Simulation summary

* UPt8 (space group I4/mmm): r²SCAN+rVV10 net moment per formula unit 0.00 μB
* CsLuCdSe3 (space group Cmcm): r²SCAN+rVV10 net moment per formula unit 0.00 μB
* CsGaHP3O10 (space group P2/c): r2SCAN meta-GGA net moment per formula unit 0.00 μB
* NbNi6Cu (space group P-6m2): r2SCAN meta-GGA net moment per formula unit 0.00 μB
* ZrTaN3 (space group R-3): r2SCAN meta-GGA net moment per formula unit 0.00 μB
* Mn3Sn (space group Fm-3m): AM05 (remark: not the ground state) net moment per formula unit 9.68 μB
* BaInO2F (space group P4/mmm): r2SCAN meta-GGA net moment per formula unit 0.00 μB
* HfV2CrC4 (space group R3m): r2SCAN meta-GGA (remark: another spin order may be lower) net moment per formula unit 2.07 μB
* VCo2Pb (space group Fm-3m): HSE12s (remark: another spin order may be lower) net moment per formula unit 6.64 μB
* B2 YRh (space group Pm-3m): r²SCAN+rVV10 net moment per formula unit 0.00 μB
* LaNiO6Br (space group P312): r²SCAN+rVV10 (remark: not the ground state) net moment per formula unit 2.00 μB
* NaGaSn (space group P63mc): r²SCAN+rVV10 net moment per formula unit 0.00 μB
* Tl3TaSe4 (space group P-43m): r2SCAN meta-GGA net moment per formula unit 0.00 μB
* Cu3VSe4 (space group P-43m): r2SCAN meta-GGA net moment per formula unit 0.00 μB
* RhPS (space group Pmn21): r2SCAN meta-GGA net moment per formula unit 0.00 μB
* K3Li2ZnF8 (space group C2/m): r2SCAN meta-GGA net moment per formula unit 0.00 μB